DFT results

Calculations on N4NaZr3 (space group Pm-3m) with DFT (r2SCAN) yield a total spin moment per formula unit of 0.00 μB.
With DFT (r2SCAN), we obtain for MgSc5Mn3Ni3 (space group Imm2) (remark: another spin order may be lower) a total spin moment per formula unit of 10.8 μB.